With DFT-r2SCAN, we obtain for K3B6O10Cl (KBOC) (R3m) (remark: signs depend on the cell's orientation) a r22^ion of -0.27 pm/V, a r13^ion of 0.32 pm/V, a r51^ion of 0.17 pm/V and a r33^ion of 0.38 pm/V. Calculations on Al2SbP (P-4m2) with r2SCAN and r2SCAN+rVV10 (remark: signs depend on the cell's orientation) yield a r13^ion of 0.51 pm/V and a r51^ion of 0.63 pm/V.